First-principles data

Crystal	Symmetry	Case	Theory	Peak τ-scaled power factor σS²/τ at 300 K [×10¹⁰ W/(m K² s)]	Peak τ-scaled power factor σS²/τ at 600 K [×10¹⁰ W/(m K² s)]	Peak τ-scaled power factor σS²/τ at 900 K [×10¹⁰ W/(m K² s)]
potassium thallium chloride KTlCl4	I41/a	free carriers (electrons)	HSE06 with spin–orbit coupling	3.2	8.3	13
strontium cadmium arsenide Sr2CdAs2	Cmc21	free carriers (electrons)	HSE06 with spin–orbit coupling	1.4	5.4	12